Crystal, Symmetry, Theory, Result
Mo2CaO4, #227, r²SCAN+U, volume of the unit cell (Z = 8) 764.4 Å³
CdZnSe2, #123, HSEsol, volume of the unit cell (4 atoms) 81.64 Å³
Hg6S3F2, Fmm2, r²SCAN+D4, volume of the unit cell 1011 Å³; number of formula units Z 4; volume per atom 22.97 Å³
GaN2Cl3, #186, r²SCAN+D4, volume of the unit cell (12 atoms) 309.1 Å³; volume per atom 25.76 Å³
PbAl3, #221, DFT (PBEsol), volume of the unit cell 82.73 Å³; number of formula units Z 1
B2 RhTi, #221, DFT (r2SCAN), volume of the unit cell (Z = 1) 29.61 Å³
WC (tungsten carbide), #166, DFT (r2SCAN), "volume of the unit cell (hexagonal axes, Z = 27) 562.1 Å³"
Ba3Y2Fe3O12, P1, r²SCAN+U, volume of the unit cell 280.6 Å³; number of formula units Z 1
TlF3 (thallium(III) fluoride), #167, r²SCAN+rVV10, "volume of the unit cell (hexagonal axes, Z = 6) 361.2 Å³"
Hg4Cd4Se7Te, #25, PET-OMat-S (machine-learned potential), volume of the unit cell 498.1 Å³; number of atoms in the cell 16
BiIn2La8, #12, DFT (r2SCAN), volume of the unit cell 735.5 Å³; number of formula units Z 2
tetradymite-type Hf2PTe2, -, r²SCAN+D4, "volume of the unit cell (hexagonal axes, Z = 3) 375.6 Å³"
LaBaF5, #15, DFT (r2SCAN), volume of the unit cell 462.6 Å³; number of formula units Z 4
PdAuSnSb, P3m1, DFT (PBEsol), volume of the unit cell 85.26 Å³; number of atoms in the cell 4
Al3In2As5, #119, OFR2, volume of the unit cell (20 atoms) 494.5 Å³; volume per atom 24.72 Å³
NiTa, #51, AM05, volume of the unit cell (4 atoms) 55.24 Å³
K5PS, P4/mmm, SOGGA, volume of the unit cell 219.0 Å³; number of formula units Z 1
TcRuBiO6, #149, DFT (r2SCAN), volume of the unit cell 115.6 Å³; number of atoms in the cell 9; volume per atom 12.85 Å³
GaAl2B3N6, Amm2, DFT (LDA), volume of the unit cell 265.0 Å³; number of atoms in the cell 24
Ti2CuO5, #12, r²SCAN+U, volume of the unit cell 366.4 Å³; number of atoms in the cell 32
NbAs2 (niobium diarsenide), #12, SOGGA, volume of the unit cell (Z = 4) 209.7 Å³
CaO2 (calcium peroxide), #15, PET-OMat-S (machine-learned potential), volume of the unit cell (Z = 4) 153.3 Å³; volume per atom 12.78 Å³
AgPtMg4Ge2, #187, BEEF-vdW, volume of the unit cell (8 atoms) 155.7 Å³; volume per atom 19.46 Å³
AgNa2PO4, #121, DFT (PBEsol), volume of the unit cell (Z = 2) 217.7 Å³
W3NbTa2, #123, hybrid DFT (HSE06), volume of the unit cell 100.3 Å³; number of formula units Z 1
double perovskite AgTlCs2Br6, -, MS2, volume of the unit cell (40 atoms) 1375 Å³; volume per atom 34.38 Å³
SnPbO2Se, #107, MACE-MPA-0 (machine-learned potential), volume of the unit cell 180.2 Å³; number of formula units Z 2; volume per atom 18.02 Å³
Fe2SrF6, #15, r²SCAN+U, volume of the unit cell (Z = 4) 532.1 Å³; volume per atom 14.78 Å³
RhAl15Y16O48, #2, r²SCAN0, volume of the unit cell 807.2 Å³; number of formula units Z 1
YbAs (ytterbium arsenide), #225, DFT (r2SCAN), volume of the unit cell (8 atoms) 192.7 Å³
RhZr2Ge2, #127, DFT (r2SCAN), volume of the unit cell 175.4 Å³; number of formula units Z 2; volume per atom 17.54 Å³
YLaLiNaTe4, #10, PET-MAD-S 1.6 (machine-learned potential), volume of the unit cell (Z = 1) 251.8 Å³